Computed values

Compound, Symmetry, Method, Unit cell volume (10 atoms) [Å³], Volume per atom [Å³]
orthorhombic Ca₂Pd₃, Immm, r2SCAN, 209.3, 20.93